{"compound": "BeGa2Te4", "space_group": "I-4", "method": "r²SCANh", "theoretical band gap [eV]": 1.74}